DFT results

DFT-r2SCAN predicts that LaZnGeH (P3m1) has a crystallographic density Dx of 6.59 g/cm^3, an energy above the lowest-energy combination of other phases of -88 meV per atom and a crystal binding energy relative to isolated atoms of 3.68 eV/atom.

DFT-r2SCAN gives Cu₂Al₃ (P3̄m1) a crystallographic density Dx of 4.74 g/cm^3, an energy above the lowest-energy combination of other phases of 29 meV per atom and a density of states at the Fermi energy of 0.20 per eV per atom.

r2SCAN+D3 gives Lu2N2(CN2)3 (P6/mmm) a crystallographic density Dx of 4.51 g/cm^3 and an energy above the lowest-energy combination of other phases of 10 meV per atom.

r2SCAN+rVV10 predicts that KI₂O₅F (Cm) has a crystallographic density Dx of 3.92 g/cm^3, an energy above the lowest-energy combination of other phases of 60 meV per atom and a crystal binding energy relative to isolated atoms of 2.99 eV/atom.

r2SCAN+rVV10 gives CaNiSi (Pnma) (ISPIN = 1) a crystallographic density Dx of 3.70 g/cm^3, a crystal binding energy relative to isolated atoms of 4.54 eV/atom and a density of states at the Fermi energy of 0.457 per eV per atom.

DFT-r2SCAN gives KPt₄Si₄ (I4/m) a crystallographic density Dx of 9.50 g/cm^3, a crystal binding energy relative to isolated atoms of 5.44 eV/atom and a density of states at the Fermi energy of 0.12 per eV per atom. As measured, KPt4Si4 (tetragonal, I4/mcm) has a density of 9.34 g/cm³ (directly measured, not X-ray density).

r2SCAN+D3 predicts that La₂O₂Br (I4/mmm) has a crystallographic density Dx of 5.98 g/cm^3 and an energy above the lowest-energy combination of other phases of 63 meV per atom.

DFT-r2SCAN predicts that Y₂Pt₆Cu₁₁ (R3̄m) has a crystallographic density Dx of 12.31 g/cm^3, a crystal binding energy relative to isolated atoms of 4.92 eV/atom and a density of states at the Fermi energy of 0.29 per eV per atom.

r2SCAN+rVV10 predicts that NbOBr₂ (niobium oxydibromide) (Cm) has a crystallographic density Dx of 4.93 g/cm^3 and a crystal binding energy relative to isolated atoms of 4.92 eV/atom.

r2SCAN+rVV10 gives Na₂LiSb (P4/nmm) a crystallographic density Dx of 3.20 g/cm^3, an energy above the lowest-energy combination of other phases of 15 meV per atom and a crystal binding energy relative to isolated atoms of 2.28 eV/atom.

DFT-r2SCAN gives Co₈Ge (R3̄) a crystallographic density Dx of 8.93 g/cm^3, a crystal binding energy relative to isolated atoms of 4.62 eV/atom and a density of states at the Fermi energy of 0.88 per eV per atom.

DFT-r2SCAN gives YIrGe₂ (Immm) a crystallographic density Dx of 9.35 g/cm^3, an energy above the lowest-energy combination of other phases of -29 meV per atom, a crystal binding energy relative to isolated atoms of 5.63 eV/atom and a density of states at the Fermi energy of 0.29 per eV per atom.

r2SCAN+rVV10 gives RbPbF₃ (rubidium lead trifluoride) (R3c) a crystallographic density Dx of 5.84 g/cm^3 and a crystal binding energy relative to isolated atoms of 4.03 eV/atom.

DFT-r2SCAN predicts that ZnAs₂ (zinc diarsenide) (Pna2₁) has a crystallographic density Dx of 5.11 g/cm^3, an energy above the lowest-energy combination of other phases of 6 meV per atom and a crystal binding energy relative to isolated atoms of 2.62 eV/atom. Experiment gives ZnAs2 (monoclinic, P21/c) a density of 4.94 g/cm³.

DFT-r2SCAN gives Cr₂NH (P6₃/mmc) a crystallographic density Dx of 6.69 g/cm^3, an energy above the lowest-energy combination of other phases of 104 meV per atom, a crystal binding energy relative to isolated atoms of 3.85 eV/atom and a density of states at the Fermi energy of 0.25 per eV per atom.

r2SCAN+rVV10 predicts that NaLi₂Sb (Fm3̄m) has a crystallographic density Dx of 3.38 g/cm^3, an energy above the lowest-energy combination of other phases of -15 meV per atom and a crystal binding energy relative to isolated atoms of 2.49 eV/atom.

r2SCAN+U gives KNiF4 (R-3) a crystallographic density Dx of 3.49 g/cm^3 and an energy above the lowest-energy combination of other phases of 83 meV per atom.

r2SCAN+rVV10 gives BiPO₄ (bismuth orthophosphate) (I4₁/amd) a crystallographic density Dx of 6.50 g/cm^3, an energy above the lowest-energy combination of other phases of 39 meV per atom and a crystal binding energy relative to isolated atoms of 5.03 eV/atom. As measured, BiPO4 (P21/m) has a density of 6.323 g/cm³.

DFT-PBE gives LiCr₂Te₄ (Fd3̄m) a crystallographic density Dx of 5.56 g/cm^3, an energy above the lowest-energy combination of other phases of 23 meV per atom, a crystal binding energy relative to isolated atoms of 3.15 eV/atom and a density of states at the Fermi energy of 0.45 per eV per atom.

r2SCAN+rVV10 predicts that RbKI₂Br₄ (P2/m) has a crystallographic density Dx of 3.89 g/cm^3, an energy above the lowest-energy combination of other phases of 46 meV per atom and a crystal binding energy relative to isolated atoms of 2.35 eV/atom.

DFT-r2SCAN predicts that HgAsO₃ (P3̄1m) has a crystallographic density Dx of 6.84 g/cm^3, an energy above the lowest-energy combination of other phases of -24 meV per atom and a crystal binding energy relative to isolated atoms of 3.43 eV/atom.

DFT-PBE gives Bi2Si2O7 (P-1) (no spin) a crystallographic density Dx of 6.23 g/cm^3 and a crystal binding energy relative to isolated atoms of 5.35 eV/atom.

DFT-r2SCAN predicts that RbMn₂P₂H (I4mm) has a crystallographic density Dx of 3.70 g/cm^3, an energy above the lowest-energy combination of other phases of -64 meV per atom and a crystal binding energy relative to isolated atoms of 3.30 eV/atom.

DFT-r2SCAN gives Li₂PbSiS₄ (I4̄2m) a crystallographic density Dx of 3.84 g/cm^3, an energy above the lowest-energy combination of other phases of -6 meV per atom and a crystal binding energy relative to isolated atoms of 3.90 eV/atom.

r2SCAN+U predicts that NaMnF5 (P21) has a crystallographic density Dx of 3.16 g/cm^3 and an energy above the lowest-energy combination of other phases of 10 meV per atom.

DFT-r2SCAN gives PbHfF7 (P1) a crystallographic density Dx of 6.29 g/cm^3 and a crystal binding energy relative to isolated atoms of 4.95 eV/atom.

r2SCAN+rVV10 gives Tl₂MnVI₆ (Fm3̄m) a crystallographic density Dx of 5.90 g/cm^3, an energy above the lowest-energy combination of other phases of 124 meV per atom and a crystal binding energy relative to isolated atoms of 2.85 eV/atom.

DFT-r2SCAN predicts that Li₄Cu₂S₃ (P2/c) (ISPIN = 1) has a crystallographic density Dx of 2.72 g/cm^3 and a crystal binding energy relative to isolated atoms of 3.54 eV/atom.

DFT-r2SCAN gives L12 Fe₃Ni a crystallographic density Dx of 8.06 g/cm^3, an energy above the lowest-energy combination of other phases of 85 meV per atom, a crystal binding energy relative to isolated atoms of 4.64 eV/atom and a density of states at the Fermi energy of 0.97 per eV per atom.

r2SCAN+rVV10 predicts that Cu₂ZnSiTe₄ (Pmm2) has a crystallographic density Dx of 5.77 g/cm^3, an energy above the lowest-energy combination of other phases of 41 meV per atom, a crystal binding energy relative to isolated atoms of 3.27 eV/atom and a density of states at the Fermi energy of 0.10 per eV per atom. When Cu2ZnSiTe4 (stannite, I-42m) is measured, the density is 5.77 g/cm³ (300 K, X-ray).

r2SCAN+rVV10 gives Pb₂HgF₆ (P6̄2c) a crystallographic density Dx of 9.40 g/cm^3, an energy above the lowest-energy combination of other phases of 0 meV per atom and a crystal binding energy relative to isolated atoms of 3.64 eV/atom.

DFT-PBE predicts that GdPd2Si2 (I4/mmm) has a crystallographic density Dx of 8.12 g/cm^3, an energy above the lowest-energy combination of other phases of -79 meV per atom, a crystal binding energy relative to isolated atoms of 4.98 eV/atom and a density of states at the Fermi energy of 0.51 per eV per atom.